Simulation summary

Calculations on DyLiSe₂ in R-3m, no. 166 with r2SCAN+rVV10 yield a density ρ of 5.97 g cm⁻³ and an energy relative to the most stable decomposition products of -64 meV/atom.
Calculations on CuGeZr in Pnma, no. 62 with r2SCAN meta-GGA yield a density ρ of 7.81 g cm⁻³, an energy relative to the most stable decomposition products of 5 meV/atom, an atomisation energy per atom of 5.13 eV/atom and a DOS at EF of 0.40 per eV per atom.
With r2SCAN meta-GGA, we obtain for Ca₃LaPd₄ in Im-3m, no. 229 a density ρ of 6.38 g cm⁻³, an energy relative to the most stable decomposition products of 16 meV/atom, an atomisation energy per atom of 4.04 eV/atom and a DOS at EF of 0.30 per eV per atom.
With r2SCAN+U, we obtain for BaCo₂O₄ in I-4, no. 82 a density ρ of 4.67 g cm⁻³.
With r2SCAN+rVV10, we obtain for CdGeNa₂S₄ in I-4, no. 82 a density ρ of 3.08 g cm⁻³, an energy relative to the most stable decomposition products of 20 meV/atom and an atomisation energy per atom of 3.42 eV/atom.
Calculations on CaFe₃GeMn₃P₃ in P-6m2, no. 187 with DFT (PBE) yield a density ρ of 6.22 g cm⁻³, an energy relative to the most stable decomposition products of 108 meV/atom, an atomisation energy per atom of 4.34 eV/atom and a DOS at EF of 0.53 per eV per atom.
With r2SCAN+U, we obtain for NiO₇S₂ in C2, no. 5 a density ρ of 3.32 g cm⁻³.
With r2SCAN meta-GGA, we obtain for LiPRa in P6₃/mmc, no. 194 a density ρ of 5.29 g cm⁻³, an energy relative to the most stable decomposition products of -27 meV/atom and an atomisation energy per atom of 3.13 eV/atom.
With r2SCAN meta-GGA, we obtain for Hg₂LuNaO₄ in P2/m, no. 10 a density ρ of 8.79 g cm⁻³, an energy relative to the most stable decomposition products of -19 meV/atom and an atomisation energy per atom of 3.97 eV/atom.
Calculations on CdZr(BO3)2 in R-3c with r2SCAN meta-GGA yield a density ρ of 4.81 g cm⁻³ and an atomisation energy per atom of 6.31 eV/atom.
Calculations on Be4MoO3N2 in P3m1 with r2SCAN meta-GGA yield a density ρ of 4.48 g cm⁻³ and an atomisation energy per atom of 6.01 eV/atom.
Calculations on Br₂NbO in P-1, no. 2 with rev-vdW-DF2 yield a density ρ of 4.85 g cm⁻³ and an energy relative to the most stable decomposition products of -39 meV/atom.
With r2SCAN+rVV10, we obtain for CsIK₂O in P4/mmm, no. 123 a density ρ of 3.58 g cm⁻³, an energy relative to the most stable decomposition products of 55 meV/atom and an atomisation energy per atom of 2.79 eV/atom.
Calculations on B₁₁Ni₂Ta₂Ti₃ in Imm2, no. 44 with r2SCAN meta-GGA yield a density ρ of 7.59 g cm⁻³, an energy relative to the most stable decomposition products of 177 meV/atom, an atomisation energy per atom of 6.66 eV/atom and a DOS at EF of 0.24 per eV per atom.
With r2SCAN+rVV10, we obtain for Ba₂Bi₂Zn in Ibam, no. 72 a density ρ of 6.76 g cm⁻³, an energy relative to the most stable decomposition products of -35 meV/atom and an atomisation energy per atom of 3.18 eV/atom.
Calculations on CaAu2(CN)4 in P2/m with r2SCAN meta-GGA yield a density ρ of 4.47 g cm⁻³ and an atomisation energy per atom of 5.41 eV/atom.
With r2SCAN+D4, we obtain for MoO3·H2O in Cmc21 a density ρ of 3.72 g cm⁻³ and an energy relative to the most stable decomposition products of 1 meV/atom. When H2MoO4 (phase not stated) is measured, the density is 3.112 g/cm³.
With r2SCAN meta-GGA, we obtain for IKO₄ in P2/c, no. 13 a density ρ of 3.95 g cm⁻³, an energy relative to the most stable decomposition products of 122 meV/atom and an atomisation energy per atom of 2.96 eV/atom. Measurements on IKO4 (tetragonal, H0_4, I41/a) find a density of 3.618 g/cm³.
Calculations on TmBi2O4Br in P4/mmm with r2SCAN+rVV10 yield a density ρ of 9.01 g cm⁻³ and an energy relative to the most stable decomposition products of -67 meV/atom.
With r2SCAN meta-GGA, we obtain for BaSrPdO3 in Imm2 a density ρ of 6.44 g cm⁻³ and an atomisation energy per atom of 4.97 eV/atom.
Calculations on double perovskite CoO₆OsSr₂ in I4/m, no. 87 with r2SCAN meta-GGA yield a density ρ of 7.14 g cm⁻³, an energy relative to the most stable decomposition products of -25 meV/atom, an atomisation energy per atom of 5.45 eV/atom and a DOS at EF of 0.21 per eV per atom.
With r2SCAN meta-GGA, we obtain for AcS₂Y in R-3m, no. 166 a density ρ of 6.42 g cm⁻³, an energy relative to the most stable decomposition products of 16 meV/atom, an atomisation energy per atom of 5.65 eV/atom and a DOS at EF of 0.39 per eV per atom.
With r2SCAN+U+rVV10, we obtain for CoO in P4₂/mnm, no. 136 a density ρ of 5.02 g cm⁻³ and an energy relative to the most stable decomposition products of 70 meV/atom. In the lab, CoO (fcc, Fm-3m) shows a density of 6.45 g/cm³.
With r2SCAN+rVV10, we obtain for Ra3BiBO3 in Pmn21 a density ρ of 7.10 g cm⁻³, an energy relative to the most stable decomposition products of 86 meV/atom and an atomisation energy per atom of 5.13 eV/atom.
Calculations on LiMn₄Sb₃ in I-4m2, no. 119 with r2SCAN+rVV10 yield a density ρ of 5.00 g cm⁻³ and an atomisation energy per atom of 3.20 eV/atom.
Calculations on Ac₂O₃ in P-3m1, no. 164 with r2SCAN meta-GGA yield a density ρ of 9.09 g cm⁻³, an energy relative to the most stable decomposition products of -464 meV/atom and an atomisation energy per atom of 6.71 eV/atom. In the lab, it shows a density of 9.19 g/cm³ (hexagonal, 293 K).
With r2SCAN meta-GGA, we obtain for MgTe₄Zn₃ in I-42m, no. 121 a density ρ of 5.09 g cm⁻³ and an energy relative to the most stable decomposition products of 12 meV/atom.
Calculations on Au₃K₂Tl in R-3m, no. 166 with DFT (PBE) yield a density ρ of 9.10 g cm⁻³, an energy relative to the most stable decomposition products of 66 meV/atom, an atomisation energy per atom of 2.37 eV/atom and a DOS at EF of 0.31 per eV per atom.
With r2SCAN+U, we obtain for CrMn₂O₈V in Immm, no. 71 a density ρ of 4.95 g cm⁻³.
With r2SCAN meta-GGA, we obtain for NaP₂Rh₂ in I4/mmm, no. 139 a density ρ of 6.32 g cm⁻³, an atomisation energy per atom of 4.52 eV/atom and a DOS at EF of 0.546 per eV per atom.
Calculations on NaSbTe₂ in R-3m, no. 166 with r2SCAN meta-GGA yield a density ρ of 5.24 g cm⁻³, an energy relative to the most stable decomposition products of -27 meV/atom and an atomisation energy per atom of 2.58 eV/atom. Experiment gives NaSbTe2 (cubic, Fm-3m) a density of 5.24 g/cm³ (X-ray density, metastable, quenched).
With r2SCAN meta-GGA, we obtain for CrNbO₆V in Cm, no. 8 a density ρ of 5.11 g cm⁻³, an energy relative to the most stable decomposition products of 13 meV/atom and an atomisation energy per atom of 6.19 eV/atom.